Computed values

PuHBr2 [R3m] by r2SCAN+rVV10 -> energy above the convex hull 0.0 meV atom⁻¹, cohesive energy per atom 3.80 eV atom⁻¹, D_calc 7.16 g/cm³
AsSeS [P2_1] by r2SCAN+rVV10 -> energy above the convex hull 82 meV atom⁻¹, cohesive energy per atom 3.01 eV atom⁻¹, D_calc 3.85 g/cm³
RaSrBiI [R3m] by r2SCAN+rVV10 -> energy above the convex hull 27 meV atom⁻¹, cohesive energy per atom 3.36 eV atom⁻¹, D_calc 5.97 g/cm³, formation energy per atom including spin-orbit coupling -1.446 eV atom⁻¹
Tl3AgCr4O14 [C2/c] by r2SCAN meta-GGA -> energy above the convex hull 0.0 meV atom⁻¹, cohesive energy per atom 4.43 eV atom⁻¹, D_calc 5.52 g/cm³, formation energy per atom including spin-orbit coupling -1.546 eV atom⁻¹
Tl3Zn2SnF9 [P-3m1] by r2SCAN meta-GGA -> energy above the convex hull 49 meV atom⁻¹, cohesive energy per atom 3.62 eV atom⁻¹, D_calc 7.21 g/cm³, formation energy per atom including spin-orbit coupling -2.220 eV atom⁻¹
CsCrP2Se2S5 [C2] by r2SCAN+rVV10 -> energy above the convex hull 0.0 meV atom⁻¹, cohesive energy per atom 3.64 eV atom⁻¹, D_calc 3.34 g/cm³
Fe-1212 (Sr2YCu2FeO7) [Ima2] by r2SCAN+U -> energy above the convex hull 7 meV atom⁻¹, D_calc 5.51 g/cm³
MnMoF5 [C2/c] by r2SCAN+U -> energy above the convex hull 38 meV atom⁻¹, D_calc 4.01 g/cm³